Computed values

According to PET-OMAD-S (machine-learned potential), L12 Cu3Au [Pm-3m] has a unit cell volume of 51.11 Å³ and a number of formula units Z of 1.
According to r2SCAN+SOC, AlZn3La [I4mm, tetragonal] has a unit cell volume of 197.2 Å³ and a number of atoms in the cell of 10.
At the PBEsol level, RuNbO4 [P-421m] shows a conventional cell volume of 131.2 Å³ and a number of formula units Z of 2.
According to PET-OMat-S (machine-learned potential), CPb3 [Pmmn, orthorhombic] has a unit cell volume (Z = 2) of 239.2 Å³.